Simulation summary

| Formula | Symmetry | Method | Remark | Magnetic moment [μB/formula unit] |
|---|---|---|---|---|
| Hf3Si5 | Fdd2 | DFT (r2SCAN) | - | 0.00 |
| Mg4BAsSe4 | No. 123 | r2SCAN+rVV10 | - | 0.00 |
| SiCl2 | No. 148 | r2SCAN+D4 | - | 0.00 |
| FeThI5Br | Cc | r2SCAN+U | the magnetic order is undecided | 4.0 |
| Hf2CoNi | No. 225 | DFT (r2SCAN) | - | 0.41 |
| NiTa2O6 | No. 71 | DFT-PBE | - | 0.00 |
| SiAs4Te7 | No. 164 | r2SCAN+rVV10 | - | 0.00 |
| ScNiGa2 | Cmcm | DFT (r2SCAN) | - | 0.00 |
| SiS | Cmc21 | r2SCAN+D4 | - | 0.00 |
| HfNbInC | No. 164 | DFT (r2SCAN) | - | 0.00 |
| PbHgF6 | No. 149 | DFT (r2SCAN) | - | 0.00 |
| HgAsO2 | No. 14 | r2SCAN+rVV10 | - | 0.00 |
| PrIr2Si | No. 141 | DFT (r2SCAN) | 4f moments left out | 0.00 |
| Bi3O2F5 | Pnma | DFT (r2SCAN) | - | 0.00 |
| Pu2RuOsB8 | Amm2 | DFT-PBEsol | not the ground state | 9.01 |
| Mn2GeIn | No. 123 | DFT (LDA) | another spin order may be lower | 3.43 |